First-principles data

Formula, Symmetry, Theory, Result
Na₂YbC₂O₆F, C2/c, r²SCAN, field gradient Vzz (F) -3.62 ×10²¹ V/m²; field gradient's asymmetry (F) 0.28
C₁₉H₁₇NO₃, P-1, r2SCAN+rVV10, field gradient Vzz (N) -7.80 ×10²¹ V/m²; field gradient's asymmetry (N) 0.40; quadrupole coupling size (N) 3.86 MHz; highest NQR line (N) 3.27 MHz
BiSr₂SbO₆, P2₁/c, r²SCAN, field gradient Vzz (Sr) -5.30 ×10²¹ V/m²; field gradient's asymmetry (Sr) 0.05; quadrupole coupling size (Sr) 39.1 MHz; highest NQR line (Sr) 6.51 MHz; field gradient Vzz (Bi) -3.98 ×10²¹ V/m²; field gradient's asymmetry (Bi) 0.61
Ga₂Zn₃Y₂, C2/m, r²SCAN, field gradient Vzz (Y) 2.98 ×10²¹ V/m²; field gradient's asymmetry (Y) 0.16; field gradient Vzz (Ga) -6.96 ×10²¹ V/m²; field gradient's asymmetry (Ga) 0.89; quadrupole coupling size (Ga) 28.8 MHz; highest NQR line (Ga) 16.2 MHz
ordered LaGe₀.₅Si₀.₅, Cmc2₁, r²SCAN, field gradient Vzz (Ge) -9.89 ×10²¹ V/m²; field gradient's asymmetry (Ge) 0.64; quadrupole coupling size (Ge) 46.8 MHz; highest NQR line (Ge) 7.55 MHz; field gradient Vzz (Si) -3.97 ×10²¹ V/m²; field gradient's asymmetry (Si) 0.60
ZrCaAs₂, R-3m, r²SCAN, field gradient Vzz (Ca) -0.07 ×10²¹ V/m²; field gradient's asymmetry (Ca) 0.00; quadrupole coupling size (Ca) 0.072 MHz; highest NQR line (Ca) 0.016 MHz; field gradient Vzz (Zr) -2.06 ×10²¹ V/m²; field gradient's asymmetry (Zr) 0.00
Sr2Cu4Sb3As, P-4m2, r²SCAN, field gradient Vzz (Sr) 1.46 ×10²¹ V/m²; field gradient's asymmetry (Sr) 0.23; quadrupole coupling size (Sr) 10.7 MHz; highest NQR line (Sr) 1.78 MHz; field gradient Vzz (As) -18.7 ×10²¹ V/m²; field gradient's asymmetry (As) 0.00
In₃Ag₂Ba₂, C2/m, r²SCAN, field gradient Vzz (Ba) 11.4 ×10²¹ V/m²; field gradient's asymmetry (Ba) 0.91; quadrupole coupling size (Ba) 65.0 MHz; highest NQR line (Ba) 36.7 MHz; field gradient Vzz (Ag) 8.13 ×10²¹ V/m²; field gradient's asymmetry (Ag) 0.10
ordered Sn₀.₅Ge₀.₅Te, Pnma, r2SCAN+rVV10, field gradient Vzz (Sn) -8.87 ×10²¹ V/m²; field gradient's asymmetry (Sn) 0.82; field gradient Vzz (Ge) -3.15 ×10²¹ V/m²; field gradient's asymmetry (Ge) 0.31; quadrupole coupling size (Ge) 14.9 MHz; highest NQR line (Ge) 2.47 MHz
cubic lead scandium tantalate, -, r²SCAN, field gradient Vzz (Pb) 0.00 ×10²¹ V/m²; field gradient Vzz (Sc) 0.00 ×10²¹ V/m²; field gradient Vzz (Ta) 0.00 ×10²¹ V/m²; field gradient Vzz (O) -1.47 ×10²¹ V/m²; field gradient's asymmetry (O) 0.00; quadrupole coupling size (O) 0.911 MHz
NiFe₂MgC, P4/mmm, r²SCAN, field gradient Vzz (Mg) -0.59 ×10²¹ V/m²; field gradient's asymmetry (Mg) 0.74; quadrupole coupling size (Mg) 2.85 MHz; highest NQR line (Mg) 0.787 MHz; field gradient Vzz (Fe) -10.4 ×10²¹ V/m²; field gradient's asymmetry (Fe) 0.36
PdMgCsF₅, Imma, r²SCAN, field gradient Vzz (Cs) 8.56 ×10²¹ V/m²; field gradient's asymmetry (Cs) 0.34; quadrupole coupling size (Cs) 0.710 MHz; highest NQR line (Cs) 0.150 MHz; field gradient Vzz (Mg) -0.67 ×10²¹ V/m²; field gradient's asymmetry (Mg) 0.44
Ba3GaSe4Cl, Pnma, r2SCAN+rVV10, field gradient Vzz (Ga) -2.21 ×10²¹ V/m²; field gradient's asymmetry (Ga) 0.42; quadrupole coupling size (Ga) 9.12 MHz; highest NQR line (Ga) 4.69 MHz; field gradient Vzz (Cl) -2.46 ×10²¹ V/m²; field gradient's asymmetry (Cl) 0.85
MoLaBa₂O₆, C2/m, r2SCAN+U, field gradient Vzz (Ba) -3.52 ×10²¹ V/m²; field gradient's asymmetry (Ba) 0.30; quadrupole coupling size (Ba) 20.1 MHz; highest NQR line (Ba) 10.2 MHz; field gradient Vzz (La) -6.96 ×10²¹ V/m²; field gradient's asymmetry (La) 0.79
CuRhSrSi₂, I-4m2, r²SCAN, field gradient Vzz (Cu) 1.49 ×10²¹ V/m²; field gradient's asymmetry (Cu) 0.00; quadrupole coupling size (Cu) 7.92 MHz; highest NQR line (Cu) 3.96 MHz; field gradient Vzz (Si) 2.61 ×10²¹ V/m²; field gradient's asymmetry (Si) 0.84
Ti3MnPd2Al3, P-62m, r²SCAN, field gradient Vzz (Al) 0.83 ×10²¹ V/m²; field gradient's asymmetry (Al) 0.29; quadrupole coupling size (Al) 2.95 MHz; highest NQR line (Al) 0.872 MHz
Al₁₀Ir₂La, Cmcm, r²SCAN, field gradient Vzz (La) 1.77 ×10²¹ V/m²; quadrupole coupling size (La) 8.81 MHz; highest NQR line (La) 1.86 MHz
RbKGe2Br6, C2/c, r2SCAN+rVV10, field gradient Vzz (Rb) 4.01 ×10²¹ V/m²; field gradient's asymmetry (Rb) 0.06; quadrupole coupling size (Rb) 13.0 MHz; highest NQR line (Rb) 6.48 MHz; field gradient Vzz (K) -0.53 ×10²¹ V/m²; field gradient's asymmetry (K) 0.38
Ni₅Si₂, Cccm, r²SCAN, field gradient Vzz (Si) -2.07 ×10²¹ V/m²; field gradient's asymmetry (Si) 0.06
PdSe, P63/mmc, r²SCAN, field gradient Vzz (Se) -1.93 ×10²¹ V/m²; field gradient's asymmetry (Se) 0.00
Y3Co4Si4, I-43m, r²SCAN, field gradient Vzz (Si) -4.33 ×10²¹ V/m²; field gradient's asymmetry (Si) 0.00
CuAu5Zn8, I-4, r²SCAN, field gradient Vzz (Cu) -2.10 ×10²¹ V/m²; field gradient's asymmetry (Cu) 0.00; quadrupole coupling size (Cu) 11.2 MHz; highest NQR line (Cu) 5.58 MHz
Pd₆NbTi, P4/mmm, r²SCAN, field gradient Vzz (Ti) -1.23 ×10²¹ V/m²; field gradient's asymmetry (Ti) 0.00; quadrupole coupling size (Ti) 7.35 MHz; highest NQR line (Ti) 1.57 MHz; field gradient Vzz (Nb) 0.75 ×10²¹ V/m²; field gradient's asymmetry (Nb) 0.00
CuLaCa₂Ba, P4/mmm, r²SCAN, field gradient Vzz (Cu) 9.85 ×10²¹ V/m²; field gradient's asymmetry (Cu) 0.00; quadrupole coupling size (Cu) 52.4 MHz; highest NQR line (Cu) 26.2 MHz
caesium sulfide, P6₃/mmc, r2SCAN+rVV10, field gradient Vzz (S) 1.13 ×10²¹ V/m²; field gradient's asymmetry (S) 0.00; quadrupole coupling size (S) 1.90 MHz; highest NQR line (S) 0.952 MHz
TeCl₃AsF₆, P2₁/c, r2SCAN+rVV10, field gradient Vzz (As) -4.23 ×10²¹ V/m²; field gradient's asymmetry (As) 0.43; quadrupole coupling size (As) 31.8 MHz; highest NQR line (As) 16.4 MHz; field gradient Vzz (Te) -37.0 ×10²¹ V/m²; field gradient's asymmetry (Te) 0.11
MoMgB₄, Immm, r²SCAN, field gradient Vzz (Mg) 0.65 ×10²¹ V/m²; field gradient's asymmetry (Mg) 0.68; quadrupole coupling size (Mg) 3.11 MHz; highest NQR line (Mg) 0.866 MHz; field gradient Vzz (Mo) 3.98 ×10²¹ V/m²; field gradient's asymmetry (Mo) 0.98
ScSiSe₃, R-3, r2SCAN+rVV10, field gradient Vzz (Sc) -0.96 ×10²¹ V/m²; field gradient's asymmetry (Sc) 0.00; quadrupole coupling size (Sc) 5.08 MHz; highest NQR line (Sc) 1.09 MHz; field gradient Vzz (Si) -3.61 ×10²¹ V/m²; field gradient's asymmetry (Si) 0.00
Al₅AgSe₈, P-42m, r2SCAN+rVV10, field gradient Vzz (Ag) -4.34 ×10²¹ V/m²; field gradient's asymmetry (Ag) 0.00
TiAl₂Ca₃O₈, P2₁, r²SCAN, field gradient Vzz (Ti) 3.41 ×10²¹ V/m²; field gradient's asymmetry (Ti) 0.41; quadrupole coupling size (Ti) 20.3 MHz; highest NQR line (Ti) 4.29 MHz
RbHgGeSe3, C2/m, r2SCAN+rVV10, field gradient Vzz (Rb) -2.03 ×10²¹ V/m²; field gradient's asymmetry (Rb) 0.39; quadrupole coupling size (Rb) 6.55 MHz; highest NQR line (Rb) 3.35 MHz; field gradient Vzz (Ge) -6.81 ×10²¹ V/m²; field gradient's asymmetry (Ge) 0.39
SrAgTeF, P4/nmm, r²SCAN, field gradient Vzz (Ag) -1.89 ×10²¹ V/m²; field gradient's asymmetry (Ag) 0.00; field gradient Vzz (Sr) 3.74 ×10²¹ V/m²; field gradient's asymmetry (Sr) 0.00; quadrupole coupling size (Sr) 27.6 MHz; highest NQR line (Sr) 4.60 MHz